CaLaPuO6 (P-31c, no. 163)
functional: r2SCAN+U
energy above hull: 71 meV/atom
density: 6.14 g/cm³

Pd5Ag6 (C2/m, no. 12)
functional: r2SCAN
plasma frequency: 4.89 eV
rms Fermi velocity: 6.66 ×10⁵ m/s
resistivity times mean free path: 15.1 ×10⁻¹⁶ Ω m²
lowest plasma frequency: 4.43 eV
highest plasma frequency: 5.25 eV
resistivity times mean free path along best axis: 13.5 ×10⁻¹⁶ Ω m²

Cs3LaAc2Te6 (C2/m, no. 12)
functional: r2SCAN+rVV10
hole mass (along b): 0.70 m_e
hole mass (along a): 0.70 m_e
hole mass (normal to the ab plane): 2.8 m_e

TaPt (Amm2, no. 38)
functional: PBEsol
bulk modulus: 250 GPa

C14H12ClNO2 (P-1, no. 2)
functional: HSE06
computed band gap: 3.29 eV

C5H5CoN5O3 (P-1), (001) surface, ending in H over HO
functional: r2SCAN+rVV10
surface energy: 0.24 J/m2

La3SnO (Imm2, no. 44)
functional: PBEsol
bulk modulus: 55 GPa

SrIr2In8 (Pbam, no. 55), Ir-193 Mossbauer data
functional: r2SCAN
mean isomer shift against Ir metal: -0.99 mm/s

TiNiRuRh (Pmmm, no. 47)
functional: r2SCAN
elastic constant (C11): 298 GPa
elastic constant (C12): 224 GPa
elastic constant (C13): 206 GPa
elastic constant (C22): 350 GPa
elastic constant (C23): 161 GPa
elastic constant (C33): 367 GPa

Fr2PtSe2 (Immm, no. 71)
functional: r2SCAN+rVV10
volume: 32.8 Å³/atom

cubic CsHgCl3
functional: PBEsol
lowest optical phonon at the zone centre (negative if imaginary): 36.41 cm⁻¹

HfTi4Se10 (P-3m1)
functional: r2SCAN+rVV10
formation energy: -1.34 eV/atom

Ba6AuN2 (C2/m, no. 12)
functional: r2SCAN+rVV10
exfoliation energy: 41.6 meV/Å²
exfoliation energy: 216 meV/atom
layer states at Fermi level: 0.68 per eV per atom
layer work function: 2.91 eV
layer thickness between outermost nuclei: 3.21 Å

Ca3Zn6Ge5 (Pmmn, no. 59)
functional: r2SCAN
nearest neighbours (Zn–Ge): 2.48 Å
nearest neighbours (Zn–Zn): 2.62 Å
nearest neighbours (Ca–Ge): 3.07 Å

PtNiCuAl3 (P3m1), +1.2% uniaxial strain along [1-100]
functional: r2SCAN
remark: doubtful
energy relative to the unstrained cell: 0.401 meV/atom

Cr2Sn (Fmmm, no. 69)
functional: r2SCAN
density: 6.84 g/cm³
cohesive energy: 3.26 eV/atom
states at Fermi level: 0.28 per eV per atom